Computed values

| crystal | symmetry | system | functional | result |
|---|---|---|---|---|
| ordered CsBr0.75Cl0.25 | Cmmm, #65 | - | r²SCAN+rVV10 | me* (DOS) 0.39 m_e; effective DOS Nc (T = 300 K) 6.1e+18 cm⁻³; gap to the next-higher conduction band 0.38 eV; effective mass of holes 5.7 m_e; density of states effective mass of holes 14 m_e; valence-band effective DOS at 300 K 1.4e+21 cm⁻³ |
| Y2NBr2Cl | C2/m | - | r²SCAN+rVV10 | E_above_hull 0.0 meV/atom; cohesive energy of the solid 5.23 eV atom⁻¹; theoretical density 4.51 g/cm³ |
| Na2GeMoN4 | I-4 | +1.6% uniaxial strain along [001] | r²SCAN+D3(BJ)-ATM | low-frequency dielectric constant 12.1 |
| CdC10N2H8I2 | Cmmm, #65 | (061) facet, terminated by 2 H (out of CdC2N2H4), with 2 H, a half layer of C8I2, CdC2N2H2 (out of CdC2N2H4) and 2 H beneath | r²SCAN+rVV10 | surface relaxation Δz of the outer H atoms (relative to the slab center, outward positive) -0.27 Å |
| GaNbO4 | C2/m, #12 | - | r²SCAN | E_above_hull 0.0 meV/atom; cohesive energy of the solid 6.00 eV atom⁻¹; theoretical density 5.04 g/cm³ |
| Co5V2O8(OH)4 | C2/m, #12 | - | r²SCAN+U | E_above_hull 0.0 meV/atom; theoretical density 4.37 g/cm³ |
| C10H12Br10S8 | P-1, #2 | - | r²SCAN+rVV10 | me* (24° from [001]) 0.35 m_e; conduction-band effective mass at 23° from the a axis 47 m_e |
| Fe2Co7Si3 | Immm, #71 | - | r²SCAN | atomic volume 10.8 Å3/atom |